DFT results

| Compound | Symmetry | Theory | Remark | Result |
|---|---|---|---|---|
| SbSe2 | C2/c | DFT-LDA | doubtful: it relaxed to a cell whose proportions differ from the given one's by over 8% | unit-cell volume 625.1 Å³; number of atoms in the cell 24 |
| F3O3SbSe | P3 | vdW-DF-cx | - | volume of the unit cell 111.6 Å³; number of atoms in the cell 8; volume per atom 13.95 Å³ |
| FeLiS2 | R3 | r²SCAN | - | cell volume (hexagonal axes) 867.6 Å³; number of formula units Z 9 |
| AlLiSe2 | I-42d | DFT-LDA | - | unit cell volume 355.4 Å³; number of atoms in the cell 16 |
| Pd3AlPb2Cl2 | Imm2 | optB88-vdW | - | volume of the conventional unit cell (Z = 2) 380.0 Å³ |
| F6FeMo | R-3 | r²SCAN | - | unit cell volume (hexagonal axes) 319.2 Å³; number of atoms in the cell 24 |
| spinel CdCr2O4 | - | HSE06+D3 | - | unit-cell volume (Z = 8) 623.3 Å³; volume per atom 11.13 Å³ |
| B2BaO4 | Pbcn | r²SCAN+rVV10 | - | unit cell volume 387.0 Å³; number of formula units Z 4 |
| CaPt3SrZn | R3m | r²SCAN | - | volume of the conventional unit cell (hexagonal axes) 344.0 Å³; number of formula units Z 3; volume per atom 19.11 Å³ |
| Mg3Au | P63/mmc | GGA-PBE | - | volume of the conventional unit cell (Z = 2) 164.2 Å³; volume per atom 20.53 Å³ |
| O4SiTi | Cmmm | vdW-DF | - | volume of the unit cell 115.1 Å³; number of formula units Z 2 |
| Al2La2SSe3 | Cm | r²SCAN | - | volume of the unit cell 391.3 Å³; number of formula units Z 2 |